Simulation summary

tetragonal MgCoF4 (I-42m) / r2SCAN+U / energy above the hull (EAH) 81 meV per atom / mass per unit volume 4.12 g/cc
rhombohedral Na3InCl6 (R3) / HSE06 / effective mass of electrons 0.62 m_0
monoclinic BaBiSb (P21/m) / r2SCAN+rVV10 / elastic constant C44 21.5 GPa / elastic constant C55 19.2 GPa / elastic constant C66 29.1 GPa / elastic constant C15 -3.9 GPa / elastic constant C25 0.6 GPa / elastic constant C35 0.5 GPa
tetragonal Y7Co4InGe12 (P4/m) / r2SCAN / absolute value of the nuclear quadrupole coupling constant of indium 205 MHz / highest nuclear quadrupole resonance frequency of indium 34.1 MHz
P-3m1 CaI2(0001) on P63/mmc BaAgP(11-20), fit 2 / r2SCAN+rVV10 / work of separation W_sep 0.290 J m-2 / minimum distance across the interface d_min 3.84 Å / interface dipole -0.186 eV
ilmenite-type CaSnO3, Ca_Sn, in the growth that favours it most / r2SCAN with HSE06 band edges (remark: further charges may be stable) / defect formation energy E^f for a mid-gap Fermi level 2.80 eV
tetragonal Ba2SnTaO6 (I4/m) / r2SCAN / ħω_p 2.81 eV / √⟨v_F²⟩ 4.65 ×10⁵ m/s / interconnect figure of merit ρλ 29.5 ×10⁻¹⁶ Ω m² / lowest Drude plasma frequency 2.79 eV / plasma frequency along the direction where it is highest 2.85 eV / ρλ product along the best axis 28.1 ×10⁻¹⁶ Ω m²
orthorhombic Mo2CrIr5 (Amm2) / r2SCAN / modulus of elasticity in shear 185 GPa / elastic modulus 464 GPa / Poisson's ratio ν 0.26 / mass per unit volume 17.6 g/cc / incompressibility K 317 GPa / universal elastic anisotropy index 0.07
orthorhombic Fr2PdTe2 (Immm) / r2SCAN+rVV10 shifted to the HSE06 gap / zero-frequency electronic refractive index 2.63 / clamped-ion dielectric permittivity ε(∞) 6.92 / real refractive index (589 nm) 3.76 / long-wavelength refractive-index anisotropy 0.817 / optical birefringence at 589 nm 2.622 / photon energy at which the direct absorption coefficient reaches 1 μm⁻¹ 2.08 eV
SrSi7N10 (Pc), Si on N's site, site 2a at 0.2 0.16 0.33 / HSE06 (remark: further charges may be stable) / transition level ε(0/−) measured from the VBM 2.99 eV / transition level ε(0/−) measured down from the CBM 2.33 eV
hexagonal LuTe (P-6m2), on the lattice of HfTe / HISS / calculated bandgap energy 0.0 eV
hexagonal Y3RhAl3Sn2 (P-62m) / r2SCAN / formation energy per atom -0.8 eV per atom
monoclinic Ba2MnO3 (C2/c) / r2SCAN+U / electric field gradient (EFG) Vzz at manganese nuclei -4.06 ×10²¹ V/m² / asymmetry parameter η of the Mn EFG tensor 0.75 / absolute value of the nuclear quadrupole coupling constant of manganese 32.4 MHz / highest nuclear quadrupole resonance frequency of manganese 8.93 MHz
rhombohedral SrTiO3 (R-3) / HSE06+BSE / Eb (lowest direct exciton) 1.046 eV / spectral position of the lowest-energy bright exciton 4.426 eV / refractive index n at 589 nm with electron-hole interaction 2.182; vs measured: SrTiO3 (cubic, Pm-3m): refractive index 2.41 (mean index)
tetragonal MoFeRh2 (I4/mmm) / r2SCAN / electric field gradient (EFG) Vzz at rhodium nuclei 2.21 ×10²¹ V/m² / asymmetry parameter η of the Rh EFG tensor 0.00
monoclinic BaAu2SbAs (P21/m) / r2SCAN+rVV10 / ħω_p 3.75 eV / √⟨v_F²⟩ 6.19 ×10⁵ m/s / interconnect figure of merit ρλ 23.1 ×10⁻¹⁶ Ω m² / lowest Drude plasma frequency 2.42 eV / plasma frequency along the direction where it is highest 4.30 eV / ρλ product along the best axis 18.0 ×10⁻¹⁶ Ω m²
orthorhombic HfGa3Al2 (Cmmm) / r2SCAN / NN Ga–Al separation 2.78 Å / NN Hf–Ga separation 2.78 Å
tetragonal HfNi7P2 (I4/mmm) / r2SCAN / calculated bandgap energy 0.0 eV
Mn2As2O7 (C2/m), spins ferromagnetic / PBEsol / highest spin moment of any atom 4.356 Bohr magnetons
orthorhombic CoIr3 (Pmmn) / r2SCAN / Co-projected spin moment magnitude from a calculation with spin-orbit coupling 2.07 Bohr magnetons / Ir-projected spin moment magnitude from a calculation with spin-orbit coupling 0.33 Bohr magnetons / net spin moment μS from a spin-orbit calculation 2.92 μB per formula unit
orthorhombic RuSeS (Pmn21) / r2SCAN / elastic constant C11 274 GPa / elastic constant C12 125 GPa / elastic constant C13 62.8 GPa / elastic constant C22 250 GPa / elastic constant C23 63.5 GPa / elastic constant C33 367 GPa
orthorhombic SrGaAs (Pnma) / r2SCAN with spin–orbit coupling (remark: The undoped crystal's own electrons and holes change the coefficient by 10 μV/K or more up to 10²⁰ per cm³ at 300 K, up to 10²⁰ at 600 K and up to 10²⁰ at 900 K, and the second set's often at heavier doping and lower temperature too. Those values hang on the overlap, and on giving electrons and holes the same relaxation time. r2SCAN can close a real gap. HSE06 gives these bands no gap) / intrinsic Seebeck coefficient along the a axis at 300 K -9 uV/K / intrinsic Seebeck coefficient along the a axis at 600 K -50 uV/K / intrinsic Seebeck coefficient along the a axis at 900 K -69 uV/K / intrinsic Seebeck coefficient along the b axis at 300 K 56 uV/K / intrinsic Seebeck coefficient along the b axis at 600 K 58 uV/K / intrinsic Seebeck coefficient along the b axis at 900 K 48 uV/K
tetragonal FrKTe4 (P4/mmm) / r2SCAN+rVV10 / N_5s(EF) of Te in states/(eV·Te atom) 0.023 / N_5p(EF) of Te in states/(eV·Te atom) 0.37
tetragonal CoNi4Ag3 (P4mm), +3% biaxial strain in the (100) plane, other dimensions held / PBEsol / mean nearest-neighbor separation 2.513 Å / shortest Ag nearest-neighbour distance 2.634 Å / longest Ag bond length in the first coordination shell 2.994 Å